formula  space group  case  theory  remark  result
Ag2BInS4  I-4, No. 82  -  DFT (r2SCAN)  -  stiffness coefficient c16 0.5 GPa
NiPtTe2  R3m  -  r2SCAN+rVV10  -  g(E_F) 0.48 per eV per atom
HfKTe2  R3m, No. 160  -  DFT-PBEsol  without LO-TO splitting  highest-frequency Γ mode without LO–TO splitting 184 cm^-1
O6Pb3Ti  Cmc21, No. 36  -  r2SCAN+rVV10  -  mean atomic volume 15.2 Å³/atom
CsTl3Br8  P-3m1  -  hybrid DFT (HSE06)  -  calculated direct band gap 2.44 eV; calculated band gap in the presence of spin-orbit coupling 2.24 eV; calculated minimum direct band gap with spin-orbit coupling 2.28 eV
CaMn7O12  Im-3, No. 204  -  r2SCAN+U  -  stiffness coefficient c11 299 GPa; stiffness coefficient c12 151 GPa; stiffness coefficient c44 89.0 GPa
CoAuTe2  R-3m  -  DFT (r2SCAN)  -  ε″ (interband, 0.5 eV) 0.77; ε″ (interband, 0.75 eV) 0.03; ε″ (interband, 1 eV) 1.9; ε″ (interband, 1.25 eV) 12; ε″ (interband, 1.5 eV) 14; ε″ (interband, 2 eV) 15
Ca3Fe2O12W2  Pm, No. 6  -  r2SCAN+U  -  relative change in magnetic moment per unit volumetric strain, (dM/M)/(dV/V) 0.05; bulk modulus of elasticity 165 GPa
MgCu4Sn  F-43m  -  DFT (r2SCAN)  -  DOS at E_F with SOC 0.14 per eV per atom
Nb2O6Pd  C2/c, No. 15  at a temperature of 600 K  DFT (r2SCAN)  -  median MFP of heat-carrying phonons 13 nm; median heat-carrier speed 2.9 km/s; median heat-carrier lifetime 4.1 ps
Zr5Ru4Al  P4/mmm  99Ru Mössbauer spectrum  DFT (r2SCAN)  -  mean IS (vs. metallic Ru) -0.04 mm/s
Au3BaPt  P63/mmc, No. 194  -  DFT (r2SCAN)  -  calculated band gap in the presence of spin-orbit coupling 0.00 eV